- rhombohedral Tl3Bi3PuS8 (R-3m): r2SCAN+rVV10 maximum integrated spin magnetization within an atomic sphere 4.09 μ_B